First-principles data

Compound  Symmetry  System  Functional  Remark  Lowest Γ-point phonon frequency excluding acoustic modes (imaginary reported as negative) [cm-1]
C15 ZrCo2  -  -  DFT (PBEsol)  -  105.4
AlNiF6  #148  -  PET-OMat-S (machine-learned potential)  -  138.0
Ta2Se3  #11  -  hybrid DFT (HSE06)  -  73.98
IrNi3Cu4  #35  -  DFT (PBEsol)  -  109.0
Mo2Ag2Cu  I4mm  at 4 GPa  EAM (force field)  doubtful: it relaxed to a cell whose proportions differ from the given one's by over 8%  77.46
Ta2CoAl3  R-3m  -  DFT (LDA)  -  102.7
W6PtAg  #200  -  PET-OMAD-S (machine-learned potential)  -  71.10
AsAt3  R-3  at 1.5 GPa  rVV10  -  34.79